HfNb₂ (P6̄2m); PET-OMat-S (machine-learned potential); unit cell volume (Z = 2) 119.1 Å³; volume per atom 19.85 Å³
LiYSe₂ (P6₃mc); PBE; unit cell volume (8 atoms) 187.0 Å³
BaSr₅Sn₂Te₈ (Amm2); HSE06; unit cell volume 1200 Å³; number of formula units Z 2
RbCrP₂Se₃S₄ (C2); r2SCAN+rVV10; cell volume 563.4 Å³; number of formula units Z 2
dinickel boride (I4/mcm); optB88-vdW; unit-cell volume 106.0 Å³; number of atoms in the cell 12
LaBa₂TaO₆ (C2/m); PBEsol; unit cell volume (20 atoms) 318.6 Å³
C21H14O2Se (P1); r2SCAN+rVV10; conventional cell volume (Z = 1) 388.4 Å³
InRhO3 (Pnma); MACE-MPA-0+D3(BJ) (machine-learned potential); conventional cell volume (Z = 4) 226.7 Å³
Au₂MgSiTe₄ (I4̄); HSE06; volume of the unit cell 487.6 Å³; number of formula units Z 2
Sc6Ge2P3Se (C2/m); r2SCAN; unit-cell volume 474.0 Å³; number of formula units Z 2
TaWCo₆ (Fm3̄m); revTPSS; unit-cell volume (32 atoms) 363.2 Å³
BaMn2O3 (Immm); r2SCAN; unit cell volume 167.5 Å³; number of formula units Z 2
Mg₄NiRhCo₂Sb₄ (I222); MACE-MPA-0 (machine-learned potential); unit cell volume (24 atoms) 451.8 Å³
Ba₄Zr₃O₁₀ (I4/mmm); r2SCAN+rVV10; cell volume (Z = 2) 530.4 Å³
KAg2SbS4 (I-42m); r2SCAN+rVV10; cell volume V (16 atoms) 393.4 Å³; volume per atom 24.59 Å³
Ti2WAl3 (Cmmm); optB86b-vdW; cell volume (Z = 2) 187.1 Å³
In4As3Sb (Amm2); r2SCAN; unit cell volume 482.9 Å³; number of formula units Z 2
Ba₂ZnZrS₅ (Cm); r2SCAN; unit cell volume (Z = 2) 457.0 Å³; volume per atom 25.39 Å³
Pt5Mn (P4/mmm); OFR2 (remark: not the ground state); volume of the unit cell (Z = 1) 89.13 Å³
CaRh₃P₂ (C2/m); r2SCAN; volume of the conventional unit cell (36 atoms) 555.1 Å³
elpasolite Cs₂KCrF₆; r2SCAN; cell volume 726.4 Å³; number of atoms in the cell 40
BaLa₂Ru (R3m); MACE-MPA-0 (machine-learned potential); cell volume (hexagonal axes, Z = 3) 474.2 Å³; volume per atom 39.52 Å³
KCdP (P63/mmc); r2SCAN; volume of the unit cell 166.6 Å³; number of atoms in the cell 6
MoRuSe2Te2 (P2/m); PBE; unit cell volume (Z = 1) 130.8 Å³; volume per atom 21.80 Å³
Ga₄P₃Sb (I4̄2m); PET-OMat-S (machine-learned potential); volume of the conventional unit cell 366.1 Å³; number of formula units Z 2
Zr₁₂In₂BiSb (Fm3̄); PBEsol; unit-cell volume (64 atoms) 1397 Å³
Zn₃HgS₄ (P6₃mc); PBEsol; volume of the conventional unit cell 330.3 Å³; number of formula units Z 2
ordered Ga₀.₂₅Al₀.₇₅As₀.₂₅Sb₀.₇₅ (P3m1); PBEsol; volume of the unit cell 220.5 Å³; number of atoms in the cell 8; volume per atom 27.56 Å³
YSc₂N₃ (C2/c); r2SCAN; unit cell volume 301.6 Å³; number of atoms in the cell 24; volume per atom 12.57 Å³
HfZrCSi (P4/mmm); PBE; unit cell volume 64.61 Å³; number of atoms in the cell 4
ordered CuSn₀.₅Ge₀.₅O₃ (Pmm2); rVV10 (remark: not the ground state); volume of the conventional unit cell (10 atoms) 125.9 Å³; volume per atom 12.59 Å³
Cs₂PdTeSe (Pmc2₁); HISS; unit cell volume 352.7 Å³; number of formula units Z 2